delta-Al3Ni2 (P-3m1), +3% uniaxial strain along [0001]
functional: r2SCAN
300 K lattice-scattering resistivity in the basal plane: 4.708 μΩ cm
phonon contribution to the c-axis resistivity at 300 K: 7.208 μΩ cm
electron-phonon coupling strength λ: 0.138
electronic mean free path ℓ at 300 K: 30.01 nm

rutile WO2 (P42/mnm)
functional: r2SCAN
ρ_calc: 10.86 g cm⁻³
formation energy with respect to competing phases: 88 meV per atom
DOS at E_F: 0.26 per eV per atom
experiment: WO2 (MoO2 type, monoclinic, P21/c): density 10.82 g/cm³ (X-ray)

rock-salt TiC (Fm-3m), +2.4% biaxial strain in the (001) plane, other dimensions held
functional: PBEsol
average nearest-neighbour interatomic distance: 2.147 Å
shortest C–neighbor distance in the first coordination shell: 2.147 Å
d_max from C to its first coordination shell: 2.198 Å

Ba2TeO5 (P4/mmm)
functional: HSE06
atomic volume: 18 Å3/atom

Ti4TcSi2B (Ima2)
functional: r2SCAN
ρ_calc: 5.33 g cm⁻³
formation energy with respect to competing phases: 40 meV per atom
E_coh: 5.88 eV/atom
DOS at E_F: 0.48 per eV per atom

CsAgPO4 (Cmme)
functional: r2SCAN
max. atomic moment: 0.37 μB
J_s: 0.00 T
ferromagnetic stabilization energy relative to the lowest competing magnetic order: -56 meV per magnetic atom

Sc-Ni-Sn compound Sc2Ni2Sn (P4/mbm)
functional: r2SCAN
photon-energy span of the hyperbolic band: 0.00 eV
C* (CIE L*C*h): 2
CIE 1976 lightness (L*): 78
red–green coordinate a*: 2
colour coordinate b*: 0.00
smallest principal value of ħω_p: 3.05 eV

Gd-Ag compound GdAg3 (Pm-3m)
functional: r2SCAN
ρ_calc: 9.38 g cm⁻³
E_coh: 3.17 eV/atom
DOS at E_F: 0.57 per eV per atom

Ba2P2O7 (C2/c)
functional: r2SCAN
self-trapping energy of the hole polaron: 1.01 eV
separation between the STH level and the top of the valence band: 2.38 eV

magnesium molybdenum arsenide MgMoAs2 (P63/mmc)
functional: r2SCAN
ρ_calc: 6.22 g cm⁻³
formation energy with respect to competing phases: 51 meV per atom
E_coh: 3.73 eV/atom

Ta-Ni compound Ta2Ni5 (C2/m)
functional: PBE
net magnetization: 0.0 μB per atom

platinum arsenide PtAs (P63/mmc)
functional: r2SCAN+rVV10
electronic DOS in a window of about ±0.4 eV centered on the Fermi energy: 0.472 states/eV per atom